Calculated properties

Crystal	Symmetry	Functional	Cell volume V [Å³]	Number of formula units Z	Volume per atom [Å³]
NiVO5P	C2/c	r2SCAN meta-GGA	346.2	4	10.82